Calculated properties

crystal  symmetry  functional  remark  result
Co<sub>2</sub>MnGe(110) deposited on SrTiO<sub>3</sub>(110)  -  r2SCAN+rVV10 with HSE06 band edges  this method failed a lab check: a barrier's change between two metals on one substrate  n-type Schottky barrier height 0.191 eV; p-type Schottky barrier height 3.14 eV
SrZnSn2  Cmcm  r²SCAN  -  density of states within about 0.2 eV of the Fermi energy 0.255 states/eV per atom
In2AlN2  P42/mmc  r²SCAN  -  atomic volume 18.2 Å^3/atom
Pa2SI8  C2/m  r2SCAN+rVV10  -  theoretical bandgap energy 1.30 eV
Bi2O2Se  I4/mmm  r2SCAN with spin–orbit coupling  The undoped crystal's own electrons and holes change the coefficient by 10 μV/K or more up to 10¹⁸ per cm³ at 600 K and up to 10¹⁹ at 900 K, and the second set's often at heavier doping and lower temperature too. Those values, of which some even have their sign reversed, hang on the gap, and on giving electrons and holes the same relaxation time. r2SCAN usually makes a gap too narrow. HSE06 gives these bands a gap of 0.82 eV  relaxation-time-normalized electrical conductivity of the undoped crystal parallel to the a axis at 600 K 0.052 ×10¹⁸ per Ω m s; relaxation-time-normalized electrical conductivity of the undoped crystal parallel to the a axis at 900 K 0.60 ×10¹⁸ per Ω m s; σ<sub>cc</sub>/τ at zero doping and T = 600 K 0.010 ×10¹⁸ per Ω m s; σ<sub>cc</sub>/τ at zero doping and T = 900 K 0.11 ×10¹⁸ per Ω m s
TlCsCl<sub>4</sub>  No. 14  r2SCAN+rVV10  -  atomic volume 33.9 Å^3/atom
Ca3NiGa3  C2/m  r²SCAN  -  interband contribution to ε<sub>2</sub> at 3 eV 6.4; interband contribution to ε<sub>2</sub> at 5 eV 5.0
Au<sub>2</sub>SiBi  No. 166  r²SCAN  -  principal EFG component V<sub>zz</sub> at the Si site 2.58 ×10²¹ V/m²; EFG asymmetry parameter η at the Si site 0.00; principal EFG component V<sub>zz</sub> at the Bi site 3.02 ×10²¹ V/m²; EFG asymmetry parameter η at the Bi site 0.00; Bi quadrupolar coupling magnitude 30.8 MHz; highest zero-field quadrupole resonance frequency of the Bi nuclei 5.14 MHz